DFT (r2SCAN) predicts that Cd2Zn2Te3Se (space group C2) has a V/N of 30.1 A^3/atom. DFT (r2SCAN) gives Ag2F6Sr (space group P21/m) an effective mass of electrons of 12.00 m0. r²SCAN with HSE06 band edges predicts that Al on Ge's site in BeZnGe2As4 (space group I-4) (site 2b at 0 0 0.5, in the growth that favours it most) has a formation energy in the 0 charge state with the Fermi level at the valence band maximum of 0.42 eV and a formation energy in the -1 charge state with the Fermi level at the valence band maximum of 0.44 eV. DFT (r2SCAN) gives Rh7In (space group Fm-3m) a CIELAB lightness of 91, an a* of 0.00, a color parameter b* of 7 and a C*ab of 7. DFT (r2SCAN) gives the v_Ba× defect in monoclinic barium bismuth oxide (space group C2/m) (Ba-rich growth conditions) a net moment change of 0.0 μB. r²SCAN+D4 predicts that ordered Hg0.25Cd0.75Se0.25Te0.75 (space group Cm) has a computed bandgap energy of 0.50 eV. r²SCAN+rVV10 predicts that GaSe(0001) [P63/mmc] on wurtz-stannite Cu2HgSiS4(010) has an ideal work of separation (W_sep) of 0.273 J/m², a shortest interfacial contact distance of 3.49 Å and an interfacial dipole of -0.115 eV. r²SCAN+rVV10 gives B2GeO5 (space group P1) a computed smallest direct gap of 5.49 eV. r²SCAN+SOC predicts that ordered Rb2Sr2As0.5P0.5Bi (space group I4mm) has an effective mass of electrons of 0.21 m0. DFT (r2SCAN) predicts that AsHZr (space group P-6m2) has a zirconium electric field gradient (Vzz) of -1.07 ×10²¹ V/m², a Zr-site field-gradient asymmetry parameter of 0.00, a magnitude of the Zr quadrupole coupling constant of 4.55 MHz, a highest NQR transition frequency for Zr of 1.36 MHz, an arsenic electric field gradient (Vzz) of 1.45 ×10²¹ V/m² and an As-site field-gradient asymmetry parameter of 0.00. DFT-PBEsol predicts that the (001) surface plane of bismuth oxysulphide (space group Pnnm) (t_film = 9.5 Å) (remark: doubtful: this method may have relaxed the cell to another structure than the given one) has a surface electron affinity χ of 4.33 eV. DFT (r2SCAN) predicts that Fe4Ir3Ru (space group I4/mmm) has a DOS at the Fermi level (SOC included) of 0.33 per eV per atom and an E_coh (SOC) of 5.61 eV/atom. DFT (r2SCAN) predicts that CaRh3Zr2 (space group P4/mmm) has a 300 K resistivity of 8-nm-wide square nanowires from r2SCAN, corrected for spin-orbit interaction where applicable of 20.1 uOhm cm, an electron Drude lifetime τD at T = 300 K from r2SCAN, with spin–orbit correction if any of 16.5 fs, a Ziman resistivity ρe-ph at T = 77 K (r²SCAN plus SOC correction, if any) of 3.17 uOhm cm, an unscreened plasma frequency (r2SCAN, spin-orbit corrected where applicable) of 4.27 eV, a r2SCAN phonon-limited temperature coefficient of resistivity α at 300 K with any correction for spin-orbit coupling of 0.349 % per K and a resistivity anisotropy ρ_max/ρ_min of 1.51. r²SCAN+U gives Au2GaNiO6 (space group C2/c) an effective mass of holes in the b direction of 1.3 m0, a hole effective mass at 9 degrees from the crystallographic a direction of 5.2 m0 and a mh* (9° from c*) of 7.8 m0. r²SCAN+rVV10 predicts that Ca2GaGeP (space group P21/m) has a shear elastic modulus of 26.5 GPa, an E of 66.2 GPa, a Poisson's ratio ν of 0.25, a mass density of 3.42 g cm⁻³, a bulk modulus B of 41.3 GPa and a universal anisotropy of 0.78. PET-OMat-S (machine-learned potential) gives LiRh2In (space group Fm-3m) a lowest ω_opt(Γ) (< 0 if imaginary) of 135.6 cm⁻¹. DFT-PBEsol predicts that CuAuSn (space group I4/mmm) (+3% uniaxial strain along [110]) has a lowest ω_opt(Γ) (< 0 if imaginary) of 23.22 cm⁻¹. DFT (r2SCAN) gives Pt6SnTi (space group Fm-3m) a magnetic moment per atom of 0.00 Bohr magnetons per atom. r²SCAN, Reuss's bound at 300 K predicts that Nb2Ni (space group Fmmm) has a r2SCAN-calculated K_Reuss at 300 K of 185.3 GPa. r²SCAN shifted to the HSE06 gap + SOC predicts that Ba2Bi6O27SrTa6 (space group Immm) has a long-wavelength limit of the optical refractive index n∞ of 2.28, a high-frequency dielectric constant ε∞ of 5.22, an index of refraction at 589 nm of 2.37, a long-wavelength birefringence of 0.069, a birefringence Δn at 589 nm of 0.077 and a Vd of 21. DFT (r2SCAN) predicts that Cr2Te4V (space group Cm) has a magnetic moment per atom of 1.29 Bohr magnetons per atom. r²SCAN+U gives FeO6SbSr2 (space group I4/m) an effective hole mass parallel to the ab plane of 0.69 m0. r²SCAN+rVV10 predicts that CNbS2Ta (space group P3m1) has a bulk modulus K of 76 GPa. r²SCAN+rVV10 predicts that C11H13ClN2O (space group P-1) has an effective mass of electrons of 7.40 m0.